With DFT-HSE06, we obtain for NaTiPO5 (C2/c) a mean distance from the Ti site to its 6 nearest neighbours of 1.956 Å.